Crystal & Space group & Case & Theory & Calculated band gap [eV] \\
\hline
ScNiP(100) surface & Pnma & d$_{slab}$ = 6.3 Å & PBEsol+DMFT & 0.00 \\